Calculated properties

r2SCAN+rVV10 run on La2ZnSb4 (P-4m2) finished: elastic constant C11 = 116 GPa, elastic constant C12 = 48.9 GPa, elastic constant C13 = 46.6 GPa, elastic constant C33 = 69.8 GPa, elastic constant C44 = 34.0 GPa, elastic constant C66 = 54.2 GPa
HSE06 run on amorphous SiAlYON (17.2 at.% Si, 13.8 at.% Al, 6.4 at.% Y, 58.2 at.% O and 4.4 at.% N) (remark: a learned potential made the glass) finished: calculated gap with tail states = 4.856 eV
HSE06+D3(BJ) run on C4H5N3S (No. 2) (remark: doubtful) finished: directionally averaged hole effective mass (harmonic mean) = 3.696 mₑ
r2SCAN run on In2Sc6B (No. 225) finished: plasma frequency ω_p = 1.79 eV, rms band velocity at the Fermi level = 1.90 ×10⁵ m/s, product of resistivity and mean free path = 30.4 ×10⁻¹⁶ Ω m²
PBEsol run on FeLaGe (No. 109) (remark: not the ground state) finished: lowest Γ-point phonon frequency excluding acoustic modes (imaginary reported as negative) = 66.46 cm-1
r2SCAN+rVV10 run on (001) Sn2RbBr5 surface (No. 140), terminated by half a plane of Sn2Br, with 2 Br beneath, from the bulk band edges finished: VBM depth below vacuum = 6.07 eV
PET-OMat-S (machine-learned potential) run on ordered Hg0.5Zn0.5Se (No. 186) finished: Hill-averaged shear modulus G_H = 18.90 GPa, aggregate Young's modulus Y (VRH) = 50.00 GPa, C11 = 70.46 GPa, C12 = 36.00 GPa, C13 = 30.74 GPa, C33 = 88.07 GPa
r2SCAN+rVV10 with HSE06 band edges run on yttrium phosphate (100) [I41/amd] on indium monoselenide (0001) [P63/mmc] finished: VBO (film − the substrate) = -3.10 eV, CBO (film − the substrate) = 3.65 eV